formula & space group & method & ε1 at 633 nm & imaginary part of the dielectric function at 633 nm \\
\hline
Rh2CuZn & C2/m & r2SCAN & -12 & 21 \\
CaGaGe & Pnma & r2SCAN & 4.5 & 20 \\
Mg8Au2In & #44 & r2SCAN & -27 & 23 \\
BaPtCuBi2 & #11 & r2SCAN+rVV10 & 3.4 & 12 \\
Ta2VSb & #40 & r2SCAN & 4.5 & 31 \\
Sc4RuPd3 & #123 & r2SCAN & -4.2 & 10 \\
LaSb & #123 & r2SCAN+rVV10 & 9.7 & 16 \\
Ba2MgPd3Sb4 & #115 & r2SCAN+rVV10 & 1.1 & 5.8 \\
NdRhSn & #189 & r2SCAN & 10 & 19 \\
Pt2RhGe & #123 & r2SCAN & 21 & 46 \\
Sc2Zn16Si & #160 & r2SCAN & 2.8 & 31 \\
La4RhSe3 & Cmmm & r2SCAN+rVV10 & 4.3 & 6.4 \\
VPt7 & #139 & r2SCAN & -20 & 27 \\
La2Ir2Ge2C & #12 & r2SCAN & 6.4 & 17 \\
SrCo2Ga2B & #123 & r2SCAN & 5.1 & 10 \\
LaPd6As4 & P-6m2 & r2SCAN & -1.9 & 12 \\
Li4RhIrGa2 & #115 & r2SCAN & -10 & 16 \\
V3Co4Ga & #123 & r2SCAN & 19 & 36 \\
W5Mo3 & #123 & r2SCAN & 5.5 & 28 \\
CaZnIn3 & #107 & r2SCAN & -2.8 & 31 \\
NpSi & #62 & r2SCAN & 6.6 & 16 \\
LaZn2InAl & #119 & r2SCAN & 2.0 & 27 \\
Ca2Pd2Pt2As3 & #119 & r2SCAN & -0.40 & 16 \\
Ca5Pd & #51 & r2SCAN & -8.4 & 5.0 \\